DFT results

HfPtGe (hafnium platinum germanide) (space group No. 62)
functional: DFT-r2SCAN
DOS at E_F with SOC: 0.05 per eV per atom

W2CrMn5B2 (tungsten chromium manganese boride) (space group No. 127)
functional: DFT-r2SCAN
DOS at E_F with SOC: 0.57 per eV per atom
binding energy per atom relative to free atoms (SOC included): 4.80 eV atom⁻¹

RbRuOsO6 (rubidium ruthenium osmium oxide) (space group No. 74)
functional: DFT-r2SCAN
DOS at E_F with SOC: 0.25 per eV per atom
binding energy per atom relative to free atoms (SOC included): 4.83 eV atom⁻¹

Ba8Pd2PtAu intermetallic (space group No. 10)
functional: DFT-r2SCAN
DOS at E_F with SOC: 0.46 per eV per atom

HfZrTiNi2Pd2As4 (space group No. 6)
functional: DFT-r2SCAN
DOS at E_F with SOC: 0.12 per eV per atom

CeAuAl intermetallic (space group No. 62)
functional: DFT-r2SCAN
DOS at E_F with SOC: 0.98 per eV per atom

Hf3Cu intermetallic (space group No. 123)
functional: DFT-r2SCAN
DOS at E_F with SOC: 0.68 per eV per atom
binding energy per atom relative to free atoms (SOC included): 5.57 eV atom⁻¹

Ba2MnReO6 (barium manganese rhenium oxide) (space group No. 225)
functional: DFT-r2SCAN
DOS at E_F with SOC: 0.29 per eV per atom